{"formula": "Mg4Se3S", "sg": "#221", "xc": "r2SCAN+rVV10", "binding energy of a hydrogen-like donor [meV]": 16.0, "orbital radius of a hydrogen-like donor [Å]": 24.5, "static permittivity that screens a point charge": 18.2}